DFT results

Compound	Symmetry	Theory	Result
rhombohedral BaGeF6	R-3m, no. 166	hybrid DFT (HSE06)	HSE06 Fermi surface complexity factor for electrons 1; smallest principal electron effective mass (HSE06) 0.58 m0; HSE06 electron effective mass along the heaviest direction 0.62 m0; assured Nv*K* for electrons (HSE06) 1; assured m*_DOS,e (HSE06) 0.58 m0; minimum vertical separation between the two lowest conduction bands near the CBM (HSE06, up to 5 eV) 3.36 eV
stannite-type Cu2MgSnS4	-	hybrid DFT (HSE06)	HSE06 Fermi surface complexity factor for electrons 0.9; smallest principal electron effective mass (HSE06) 0.22 m0; HSE06 electron effective mass along the heaviest direction 0.24 m0; minimum vertical separation between the two lowest conduction bands near the CBM (HSE06) 1.5 eV; assured Nv*K* for electrons (HSE06) 0.9; assured m*_DOS,e (HSE06) 0.22 m0